Simulation summary

When half-Heusler MnPtSn [F-43m] is calculated with LDA, the volume of the unit cell is 220.9 Å³ and the number of atoms in the cell is 12. We ran r2SCAN+rVV10 on ammonium copper trifluoride (NH4CuF3) [Fdd2] and found that its volume of the conventional unit cell is 1233 Å³ and its number of formula units Z is 16. We ran PBE+D3(BJ) on Mo3 S8 W1 [P-6m2] and found that its unit cell volume (12 atoms) is 207.6 Å³. When KGaTa4Te4 [Immm] is calculated with r2SCAN+rVV10, the cell volume (40 atoms) is 1074 Å³. We ran r2SCAN on SrSc4Zn5 [P4/mmm] and found that its volume of the conventional unit cell (Z = 1) is 201.1 Å³. When MgMo2CH4 [P-3m1] is calculated with r2SCAN, the unit-cell volume is 65.20 Å³ and the number of atoms in the cell is 8. When Ag3 Ba1 Ca2 O6 [C2/m] is calculated with MACE-MPA-0 (machine-learned potential), the volume of the unit cell is 365.2 Å³, the number of atoms in the cell is 24 and the volume per atom is 15.22 Å³. We ran PBE+U on Mn4 O8 Si1 Sn1 [I-4m2] and found that its volume of the unit cell is 332.6 Å³ and its number of atoms in the cell is 28. When γ-Si3N4 [Fd-3m] is calculated with r2SCAN, the volume of the unit cell is 462.1 Å³, the number of formula units Z is 8 and the volume per atom is 8.252 Å³. We ran PBE on Ba1 K3 [Fm-3m] (remark: doubtful) and found that its volume of the unit cell (16 atoms) is 1121 Å³ and its volume per atom is 70.06 Å³. When RhB [I4/mmm] is calculated with PET-OMat-S (machine-learned potential), the volume of the unit cell is 98.22 Å³ and the number of atoms in the cell is 8. We ran LDA on Be1 Cu2 I4 [I-42m] and found that its unit-cell volume is 382.1 Å³ and its number of atoms in the cell is 14. We ran PBEsol on cesium tin(IV) iodide (Cs2SnI6) [Fm-3m] and found that its cell volume V (Z = 4) is 1543 Å³ and its volume per atom is 42.85 Å³. We ran r2SCAN on η-W3Co3N and found that its volume of the unit cell is 1331 Å³ and its number of atoms in the cell is 112. We ran rev-vdW-DF2 on Au1 Bi1 F1 N1 [P3m1] and found that its cell volume V (4 atoms) is 74.23 Å³. When lithium metagermanate (Li2GeO3) [C2/c] is calculated with r2SCAN, the cell volume is 401.8 Å³ and the number of formula units Z is 8. When Na1 O6 P2 Rb1 [P1] is calculated with r2SCAN+rVV10, the unit cell volume is 146.4 Å³, the number of formula units Z is 1 and the volume per atom is 14.64 Å³. We ran r2SCAN+rVV10 on Al1 In1 S4 Zn1 [I-4] and found that its cell volume is 311.8 Å³ and its number of formula units Z is 2. We ran r2SCAN on Ga1 Pt8 [I4/mmm] and found that its volume of the conventional unit cell is 272.2 Å³, its number of atoms in the cell is 18 and its volume per atom is 15.12 Å³. We ran LDA on Co1 Hf3 Sb2 Zr3 [P-62m] and found that its volume of the unit cell (Z = 1) is 178.3 Å³. When Cr3 Cu1 Te8 Ti1 [R3m] is calculated with PBEsol, the cell volume (hexagonal axes, Z = 3) is 956.4 Å³. We ran r2SCAN+rVV10 on B2 Ga1 Lu1 O6 [R-3] and found that its conventional cell volume (hexagonal axes) is 294.9 Å³ and its number of atoms in the cell is 30. We ran LDA on TiHfN2 [R-3m] and found that its cell volume (hexagonal axes) is 122.0 Å³ and its number of formula units Z is 3. We ran LDA on Ca1 Eu1 O6 Ti2 [I-42m] and found that its cell volume V (Z = 2) is 219.2 Å³.